Simulation summary

formula  space group  theory  remark  result
Ge$_3$SiO$_4$Se$_4$  P$\bar{4}$, #81  r2SCAN  -  unit cell volume 247.7 Å³; number of atoms in the cell 12
Au$_2$Nb  Cmmm, #65  HSE06  -  unit cell volume 102.5 Å³; number of formula units Z 2
Sc4SnGeO4  Cmmm  PBEsol  -  unit cell volume 322.0 Å³; number of formula units Z 2; volume per atom 16.10 Å³
ZnRu$_2$La$_2$  Immm, #71  r2SCAN-L  -  unit cell volume 217.4 Å³; number of atoms in the cell 10
Na2LiMoF6  Fm-3m  HSE06  -  unit cell volume (40 atoms) 513.0 Å³
NiCoSi$_2$  P4/mmm, #123  SevenNet-0 (machine-learned potential)  doubtful: it relaxed to a cell whose proportions differ from the given one's by over 8%  unit cell volume (4 atoms) 44.75 Å³
Ge5As  C2/m  PET-OMat-S (machine-learned potential)  -  unit cell volume (Z = 2) 239.9 Å³; volume per atom 19.99 Å³
ReTi$_2$B$_2$  P4/mbm, #127  PET-MAD-S 1.6 (machine-learned potential)  -  unit cell volume (10 atoms) 112.1 Å³
δ-NbN  -  PBEsol  -  unit cell volume 83.88 Å³; number of atoms in the cell 8; volume per atom 10.48 Å³
B2 HfCo  Pm-3m  PBEsol  -  unit cell volume 30.04 Å³; number of formula units Z 1; volume per atom 15.02 Å³
tetragonal NdCr2Si2C  #123  r2SCAN  -  unit cell volume (6 atoms) 87.12 Å³
C2H12F6N6Ti  C2/m  rVV10  -  unit cell volume (Z = 2) 521.7 Å³
PtCdO$_3$  Pmma, #51  HSE06  -  unit cell volume (Z = 2) 121.4 Å³
GaTaF$_6$  Fm$\bar{3}$m, #225  r2SCAN  -  unit cell volume (32 atoms) 742.7 Å³
Ag8CuSn3  P3m1  SevenNet-0 (machine-learned potential)  -  unit cell volume 241.6 Å³; number of atoms in the cell 12; volume per atom 20.13 Å³
MnCoO$_2$  Pmn2$_1$, #31  r2SCAN  -  unit cell volume (8 atoms) 101.9 Å³
In$_2$ScTl$_3$Se$_6$  I4/mcm, #140  r2SCAN+rVV10  -  unit cell volume 1332 Å³; number of formula units Z 4
RhIrTi  P2/c, #13  PBEsol  -  unit cell volume (Z = 8) 340.1 Å³; volume per atom 14.17 Å³
orthorhombic TaAgO$_3$  Cmcm, #63  r2SCAN  -  unit cell volume 484.8 Å³; number of formula units Z 8; volume per atom 12.12 Å³
CsClO2  Cmcm  r2SCAN  -  unit cell volume (16 atoms) 369.6 Å³
W$_7$Nb  Cmmm, #65  MACE-MPA-0 (machine-learned potential)  -  unit cell volume 260.2 Å³; number of formula units Z 2
NbTi$_2$CN$_2$  I4mm, #107  PBE  -  unit cell volume 122.7 Å³; number of atoms in the cell 12; volume per atom 10.23 Å³
Ta$_3$ScO$_9$  Pnma, #62  r2SCAN  -  unit cell volume (Z = 4) 579.9 Å³
beta-TiLi$_2$O$_3$  -  PBE  -  unit cell volume 433.5 Å³; number of atoms in the cell 48
AlInP$_2$  P$\bar{4}$m2, #115  GFN1-xTB (tight binding)  -  unit cell volume (4 atoms) 95.01 Å³
HgCuBa$_2$TlO$_5$  I4mm, #107  r2SCAN  -  unit cell volume 352.6 Å³; number of atoms in the cell 20
Ga2AlNP2  P3m1  PBEsol  -  unit cell volume 205.4 Å³; number of formula units Z 2
IrRh$_3$  Pm$\bar{3}$m, #221  PET-OMat-S (machine-learned potential)  -  unit cell volume 56.57 Å³; number of formula units Z 1
ZnAg$_4$S$_3$  P2$_1$, #4  r2SCAN+rVV10  -  unit cell volume (16 atoms) 297.6 Å³
NiRu  R$\bar{3}$m, #166  optB86b-vdW  -  unit cell volume (hexagonal axes, 6 atoms) 73.61 Å³
Zr6CoIn2  P-62m  r2SCAN  -  unit cell volume 193.8 Å³; number of atoms in the cell 9
W$_2$CdCaO$_8$  I$\bar{4}$, #82  r2SCAN+rVV10  -  unit cell volume (Z = 2) 300.2 Å³